Simulation summary

| formula | space group | case | functional | absorption coefficient α at λ = 248 nm from the HSE06 band structure [per μm] | ion-clamped IPA dielectric constant computed on HSE06 bands | HSE06 Abbe number |
|---|---|---|---|---|---|---|
| KBaInMoO₆ | F4̄3m, cubic | wavelength: 248 | HSE06 with independent particles | 57.28 | 4.57 | 18.2 |